Calculated properties

NaPO$_{3}$NH$_{3}$ (P6$_{3}$, #173) by r2SCAN => hole effective mass in the ab plane 14 m_e, hole effective mass along the c axis 23 m_e
Rb$_{4}$BeAs$_{2}$ (R$\bar{3}$m, #166) by r2SCAN+rVV10 => hole effective mass in the ab plane 2.4 m_e, hole effective mass along the c axis 3.9 m_e
dolomite-type SrSn(BO3)2 (R-3) by r2SCAN => hole effective mass in the ab plane 2.9 m_e, hole effective mass along the c axis 9.2 m_e
orthorhombic Cl12 Re1 Se2 (Fdd2) by r2SCAN+rVV10 => hole eff. mass (b direction) 38 m_e, a-axis hole mass m$_{h}$,a 48 m_e
Zn2Fe3RhO8 (R-3m) by r2SCAN+U => hole effective mass in the ab plane 8.0 m_e, hole effective mass along the c axis 3.2 m_e
SrInAsO (P6$_{3}$mc, #186) by r2SCAN => hole effective mass in the ab plane 0.40 m_e, hole effective mass along the c axis 3.7 m_e
C26H18Cl6FeN10S2 (P-1) by r2SCAN+rVV10 => hole band mass in a direction inclined at 5° to [100] 20 m_e
C$_{19}$H$_{16}$N$_{2}$ (P$\bar{1}$, #2) by r2SCAN+rVV10 => hole band mass in a direction inclined at 2° to [100] 3.3 m_e, effective hole mass along a direction tilted 3° from the c axis 37 m_e
SrGeS$_{2}$ (Pm, #6) by r2SCAN => hole band mass in a direction inclined at 6° to [100] 0.36 m_e, hole eff. mass (b direction) 0.53 m_e, effective mass of holes at 6° to the ab-plane normal 2.2 m_e
PbMnO$_{3}$ (C2/c, #15) by r2SCAN+U => hole eff. mass (b direction) 1.2 m_e, a-axis hole mass m$_{h}$,a 1.4 m_e, hole effective mass perpendicular to the ab plane 4.7 m_e
CuMn$_{5}$Br$_{12}$ (C2/m, #12) by r2SCAN+U+rVV10 => hole eff. mass (b direction) 3.5 m_e, hole band mass in a direction inclined at 5° to [100] 6.4 m_e, effective mass of holes at 5° to the ab-plane normal 15 m_e
TlMnBr4 (P-1) by r2SCAN+U+rVV10 => effective hole mass along a direction tilted 12° from the c axis 0.38 m_e, hole band mass in a direction inclined at 12° to [100] 2.9 m_e, effective hole mass at 3 degrees from the direction perpendicular to the a–c plane 20 m_e
monoclinic Sc2 Se6 Tl3 U1 (C2/m) by r2SCAN+rVV10 => hole effective mass m$_{h}$* at 3° from the (100) normal 9.4 m_e, hole eff. mass (b direction) 11 m_e, effective hole mass along a direction tilted 3° from the c axis 28 m_e
Ag(OH)F (P2$_{1}$2$_{1}$2$_{1}$, #19) by r2SCAN => a-axis hole mass m$_{h}$,a 1.6 m_e, hole eff. mass (b direction) 1.6 m_e, hole effective mass along the c axis 2.2 m_e
LiInPu$_{2}$Cl$_{8}$ (P2/m, #10) by r2SCAN+rVV10 => hole eff. mass (b direction) 6.9 m_e, m*$_{h}$ (9° off [101]) 10 m_e, m*$_{h}$ (10° off [10$\bar{1}$]) 14 m_e
MgSn(SO4)2 (C2/m) by r2SCAN => effective hole mass along a direction tilted 8° from the c axis 1.6 m_e, hole eff. mass (b direction) 1.7 m_e, hole effective mass m$_{h}$* at 8° from the (100) normal 8.1 m_e